First-principles data

| crystal | space group | functional | remark | result |
|---|---|---|---|---|
| Ga2 H2 Yb1 | #164 | DFT-r2SCAN | - | formation energy -0.45 eV per atom |
| Be4 Se5 Zn1 | #160 | DFT-r2SCAN | doubtful | lattice thermal conductivity along the c axis at 300 K 15.40 W/(m K) |
| Pnma PtSi(011) on Cmc21 BaMgF4(010) | - | r²SCAN+rVV10 with HSE06 band edges | this method failed a lab check: a barrier's change between two metals on one substrate | electron barrier 2.54 eV; hole barrier 6.93 eV |
| C1 O8 Rb3 V1 | #8 | DFT-r2SCAN | - | refractive indices for light polarised (at θ = 49° from z and φ = 180° from x) 1.585; refractive indices for light polarised (along b) 1.595; refractive indices for light polarised (at θ = 41° from z and φ = 0° from x) 1.608 |